Computed values

When BaNiO2 in Cmcm is calculated with r2SCAN+U, the vib. entropy (50 K) is 12.0 J/(mol K), the vib. entropy (100 K) is 32.4 J/(mol K), the vib. entropy (200 K) is 69.2 J/(mol K), the vib. entropy (298 K) is 98.8 J/(mol K), the vib. entropy (600 K) is 161.2 J/(mol K) and the vib. entropy (1000 K) is 210.0 J/(mol K).